Calculated properties

PdZrSrBaO₆ [No. 216] by r²SCAN+D3(BJ) → formation energy per atom -2.67 eV atom⁻¹
PtIr₂Ti₃ [No. 65] by DFT-r2SCAN → formation energy per atom -0.94 eV atom⁻¹
TlNiInI6 [P-1] by r²SCAN+U → formation energy per atom -0.55 eV atom⁻¹
AlSc₂LuN₄ [No. 160] by LAK (remark: doubtful: it includes the strain energy of another functional's geometry) → formation energy per atom -1.77 eV atom⁻¹
AgSeF6 [Fm-3m] by DFT-r2SCAN → formation energy per atom -1.55 eV atom⁻¹
V6RhCu [Pm-3] by DFT-r2SCAN → formation energy per atom -0.17 eV atom⁻¹
In₂AgMg₄ [No. 65] by DFT-r2SCAN → formation energy per atom -0.08 eV atom⁻¹
RuRe₅N₂ [No. 10] by DFT-r2SCAN → formation energy per atom -0.08 eV atom⁻¹
MgNa₂GeS₄ [No. 121] by PET-MAD-S 1.6+D3(BJ) (machine-learned potential) → formation energy per atom -1.23 eV atom⁻¹
Be₃Ti [No. 166] by DFT-r2SCAN → formation energy per atom -0.24 eV atom⁻¹
Cd₂Li₂Na₂Se₃S [No. 5] by DFT-PBEsol → formation energy per atom -0.89 eV atom⁻¹
InAg₃Mg₂ [No. 164] by DFT (LDA) (remark: doubtful: it includes the strain energy of another functional's geometry) → formation energy per atom -0.21 eV atom⁻¹
SnAgBa [No. 44] by DFT-r2SCAN → formation energy per atom -0.58 eV atom⁻¹
Rh₄WMg₃ [No. 123] by DFT-r2SCAN → formation energy per atom -0.38 eV atom⁻¹
Bi₂Ni [No. 62] by r²SCAN+rVV10 → formation energy per atom 0.01 eV atom⁻¹
InSc₄GeC₂ [No. 187] by DFT-r2SCAN → formation energy per atom -0.72 eV atom⁻¹